Calculated properties

Sc2PdAl6 (P-3m1) by r2SCAN => field gradient Vzz (Sc) 2.51 ×10²¹ V/m², field gradient's asymmetry (Sc) 0.00, quadrupole coupling size (Sc) 13.3 MHz, highest NQR line (Sc) 2.86 MHz, field gradient Vzz (Pd) 1.33 ×10²¹ V/m², field gradient's asymmetry (Pd) 0.00
CoRhP (Pnma) by r2SCAN => field gradient Vzz (P) -2.28 ×10²¹ V/m², field gradient's asymmetry (P) 0.35
CaPd4ZnAl2 (R-3m) by r2SCAN => field gradient Vzz (Ca) -2.16 ×10²¹ V/m², field gradient's asymmetry (Ca) 0.00, quadrupole coupling size (Ca) 2.14 MHz, highest NQR line (Ca) 0.458 MHz, field gradient Vzz (Zn) -1.36 ×10²¹ V/m², field gradient's asymmetry (Zn) 0.00
BiGaO3 (Pnma) by r2SCAN => field gradient Vzz (Bi) -14.3 ×10²¹ V/m², field gradient's asymmetry (Bi) 0.12, quadrupole coupling size (Bi) 145 MHz, highest NQR line (Bi) 24.2 MHz, field gradient Vzz (Ga) 0.34 ×10²¹ V/m², field gradient's asymmetry (Ga) 0.96